Calculations on CSe2 (P42/mnm) (started as P42/mnm) with evGW0+BSE yield a binding energy of the lowest zero-momentum exciton of 2.227 eV and a n at 589 nm including e–h interaction of 1.892.

Calculations on a freestanding sheet of orthorhombic MoSSe (Pmmn) (1L) with HSE06+BSE yield a binding energy of the lowest zero-momentum exciton of 0.519 eV and an EX (lowest bright state) of 1.618 eV.

Calculations on orthorhombic Sr₂Ag₂AsPO₈ (Amm2) with HSE06+BSE yield a binding energy of the lowest zero-momentum exciton of 0.928 eV and a n at 589 nm including e–h interaction of 1.894.

With HSE06+BSE, we obtain for cubic BaSiCl₆ (Fm3̄m) a binding energy of the lowest zero-momentum exciton of 1.738 eV and a n at 589 nm including e–h interaction of 1.789.